Simulation summary

Within MACE-MPA-0 (machine-learned potential), C substituting for N (next to 3 Al and 1 Ga) in Ga3AlN2P2 (space group P3m1) (1 in 8) is found to have an energy of substitution of 2.2 eV.

A silicon dopant on a phosphorus site in beta-Li3PO4 (space group Pmn2_1) (1 of 4 replaced) was studied in DFT-PBE, where its energy of substitution equals 1.9 eV.

Within DFT-PBEsol, a niobium dopant on a titanium site in cubic ordered BaZr0.5Ti0.5O3 (space group Fm-3m) (1 of 4 replaced) (remark: doubtful) is found to have an energy of substitution of 1.3 eV.

Within DFT-r2SCAN, an iron dopant on a manganese site (site 1 of 2) in monoclinic SrMn2O4 (space group C2/c) (1 of 8 replaced) (remark: doubtful: it includes the strain energy of another functional's geometry) is found to have an energy of substitution of 1.5 eV.

Within PET-OMat-S (machine-learned potential), an arsenic dopant on a sulfur site (site 1 of 3) in triclinic ordered Sn0.5Ge0.5S1.5Se0.5 (space group P1) (1 of 18 replaced) is found to have an energy of substitution of 1.4 eV.

Within DFT-PBE, a manganese dopant on a titanium site in TiN (1 of 16 replaced) (remark: doubtful: it includes the strain energy of another functional's geometry) is found to have an energy of substitution of 3.2 eV.

An antimony dopant on a selenium site in hexagonal ordered Ta0.5Nb0.5SeTe (space group P-6m2) (1 of 8 replaced) was studied in PBE+D3(BJ), where its energy of substitution equals 1.8 eV.

Within DFT-r2SCAN, an indium dopant on a lead site in orthorhombic PbF2 (1 of 8 replaced) (remark: doubtful: it includes the strain energy of another functional's geometry) is found to have an energy of substitution of 1.2 eV.

Within DFT-PBEsol, Lu substituting for Zr in ZrMoS4 (space group Pmmn) (1 in 4) (remark: doubtful: it includes the strain energy of another functional's geometry) is found to have an energy of substitution of 0.8 eV.

Within DFT (LDA), S substituting for P (site 1 of 4) in Al5P4As (space group R3m) (1 in 12) (remark: doubtful) is found to have an energy of substitution of 0.1 eV.

Within r2SCAN+D3(BJ), a silver dopant on a gold site (5-fold site) in orthorhombic ThAu2Al2 (space group Cmme) (1 of 12 replaced) is found to have an energy of substitution of 1.3 eV.

Within DFT-PBEsol, a cerium dopant on a lanthanum site in orthorhombic LaMnSi2 (space group Cmcm) (-1% biaxial strain in the (010) plane, 1/8 doping) is found to have an energy of substitution of 0.1 eV.

Within SCAN, an antimony dopant on a germanium site (3-fold site) in trigonal SnGe2SeTe2 (space group P3m1) (1 of 8 replaced) (remark: doubtful: it includes the strain energy of another functional's geometry) is found to have an energy of substitution of 0.7 eV.

Zn substituting for Ga (site 2 of 4) in Ga2AlN2P (space group Cm) (1 in 8) was studied in PET-OMat-S (machine-learned potential), where its energy of substitution equals 0.5 eV.